cubic ordered K₀.₈₇₅Na₀.₁₂₅Sn₀.₂₅Ge₀.₇₅ (Pa3̄, cubic), temperature: 300 by Boltzmann equation in PET-MAD, on a structure that the potential relaxed and DFT didn't -> average phonon thermal conductivity at 300 K from Boltzmann transport with an ML potential 0.20 W/(m K), largest principal value of the lattice thermal conductivity tensor at 300 K (machine learning interatomic potential, phonon BTE) 0.20 W/(m K), lowest directional lattice thermal conductivity at 300 K from the Boltzmann transport equation with a machine-learning interatomic potential 0.20 W/(m K), MLIP-based Boltzmann-transport lattice thermal conductivity anisotropy (highest/lowest direction) at 300 K 1.00, mean phonon thermal conductivity κph at 300 K for isotopically pure material (Boltzmann transport, machine-learned force field) 0.20 W/(m K), MLIP-predicted mean relative line width of the phonon modes at 300 K from the Peierls-Boltzmann equation 7.49 %
orthorhombic V₂CaO₅ (Pmmn, orthorhombic), temperature: 300 by Boltzmann equation in PET-OMat, on a structure that the potential relaxed and DFT didn't -> average phonon thermal conductivity at 300 K from Boltzmann transport with an ML potential 4.00 W/(m K), largest principal value of the lattice thermal conductivity tensor at 300 K (machine learning interatomic potential, phonon BTE) 5.02 W/(m K), lowest directional lattice thermal conductivity at 300 K from the Boltzmann transport equation with a machine-learning interatomic potential 2.78 W/(m K), MLIP-based Boltzmann-transport lattice thermal conductivity anisotropy (highest/lowest direction) at 300 K 1.81, mean phonon thermal conductivity κph at 300 K for isotopically pure material (Boltzmann transport, machine-learned force field) 4.02 W/(m K), MLIP-predicted mean relative line width of the phonon modes at 300 K from the Peierls-Boltzmann equation 2.28 %
cubic Na₂KAs (Fm3̄m, cubic), temperature: 300 by Boltzmann equation in PET-MAD, on a structure that the potential relaxed and DFT didn't -> average phonon thermal conductivity at 300 K from Boltzmann transport with an ML potential 0.91 W/(m K), largest principal value of the lattice thermal conductivity tensor at 300 K (machine learning interatomic potential, phonon BTE) 0.91 W/(m K), lowest directional lattice thermal conductivity at 300 K from the Boltzmann transport equation with a machine-learning interatomic potential 0.91 W/(m K), MLIP-based Boltzmann-transport lattice thermal conductivity anisotropy (highest/lowest direction) at 300 K 1.00, mean phonon thermal conductivity κph at 300 K for isotopically pure material (Boltzmann transport, machine-learned force field) 0.91 W/(m K), MLIP-predicted mean relative line width of the phonon modes at 300 K from the Peierls-Boltzmann equation 7.24 %
monoclinic HfScBiSrO₆ (Pc, monoclinic), temperature: 300 by Boltzmann equation in PET-MAD, on a structure that the potential relaxed and DFT didn't -> average phonon thermal conductivity at 300 K from Boltzmann transport with an ML potential 1.64 W/(m K), largest principal value of the lattice thermal conductivity tensor at 300 K (machine learning interatomic potential, phonon BTE) 1.77 W/(m K), lowest directional lattice thermal conductivity at 300 K from the Boltzmann transport equation with a machine-learning interatomic potential 1.52 W/(m K), MLIP-based Boltzmann-transport lattice thermal conductivity anisotropy (highest/lowest direction) at 300 K 1.16, mean phonon thermal conductivity κph at 300 K for isotopically pure material (Boltzmann transport, machine-learned force field) 1.64 W/(m K), MLIP-predicted mean relative line width of the phonon modes at 300 K from the Peierls-Boltzmann equation 4.79 %
hexagonal YN (P6₃/mmc, hexagonal), temperature: 300 by Boltzmann equation in PET-MAD, on a structure that the potential relaxed and DFT didn't -> average phonon thermal conductivity at 300 K from Boltzmann transport with an ML potential 9.70 W/(m K), largest principal value of the lattice thermal conductivity tensor at 300 K (machine learning interatomic potential, phonon BTE) 11.87 W/(m K), lowest directional lattice thermal conductivity at 300 K from the Boltzmann transport equation with a machine-learning interatomic potential 8.62 W/(m K), MLIP-based Boltzmann-transport lattice thermal conductivity anisotropy (highest/lowest direction) at 300 K 1.38, mean phonon thermal conductivity κph at 300 K for isotopically pure material (Boltzmann transport, machine-learned force field) 9.70 W/(m K), MLIP-predicted mean relative line width of the phonon modes at 300 K from the Peierls-Boltzmann equation 3.05 %